Calculated properties

Sc₂Pd₂Zn (Immm, no. 71) by r²SCAN -> unit-cell volume 179.8 Å³, number of atoms in the cell 10
BSeF (P3m1, no. 156) by r²SCAN+rVV10 -> unit-cell volume (3 atoms) 47.40 Å³
BaPbBO₃Br (P3, no. 143) by r²SCAN-L -> unit-cell volume 160.1 Å³, number of atoms in the cell 7
YScAl₂N₄ (Cmmm, no. 65) by r²SCAN -> unit-cell volume 176.3 Å³, number of atoms in the cell 16
2H-WTe₂ by optB88-vdW -> unit-cell volume (6 atoms) 160.8 Å³
In4P2AsSb (Pmm2) by PBEsol -> unit-cell volume 225.8 Å³, number of formula units Z 1
K₂NaZnF₆ (Fm-3m, no. 225) by r²SCAN -> unit-cell volume 561.6 Å³, number of formula units Z 4
Ca₅Sn₃ (I4/mcm, no. 140) by r²SCAN -> unit-cell volume 1025 Å³, number of formula units Z 4
CuBe₂AlS₄ (Pmn2₁, no. 31) by r²SCAN -> unit-cell volume 261.9 Å³, number of formula units Z 2, volume per atom 16.37 Å³
Ga3NP2 (Imm2) by r²SCAN -> unit-cell volume (12 atoms) 202.9 Å³
BaVN₂Br (C222₁, no. 20) by r²SCAN+rVV10 -> unit-cell volume (20 atoms) 394.4 Å³
CrHfNbO₆ (P4₂nm, no. 102) by r²SCAN+U -> unit-cell volume 205.9 Å³, number of formula units Z 2
Y₅AlN₆ (P-6m2, no. 187) by PBEsol -> unit-cell volume (Z = 1) 189.8 Å³, volume per atom 15.82 Å³
ZrPd2 (Fmmm) by HISS -> unit-cell volume 205.0 Å³, number of formula units Z 4
Mo4Ir (I4/m) by MS1 -> unit-cell volume (10 atoms) 152.9 Å³
La₂MnAlO₆ (P4/mmm, no. 123) by PET-OMat-S (machine-learned potential) -> unit-cell volume 116.4 Å³, number of formula units Z 1, volume per atom 11.64 Å³